At the PBEsol level, CuAl2-type FeSn$_{2}$ (-1.6% (001) biaxial strain) shows an energy relative to the unstrained cell of 6.871 meV/atom and a mean in-plane stress, positive in tension of -3.846 GPa.
At the SevenNet-l3i5+D3(BJ) (machine-learned potential) level, monoclinic Te$_{2}$O$_{2}$SeS (space group #6) (+1% (001) biaxial strain) (remark: doubtful: it relaxed to a cell whose proportions differ from the given one's by over 8%) shows an energy relative to the unstrained cell of 0.661 meV/atom and a mean in-plane stress, positive in tension of 0.587 GPa.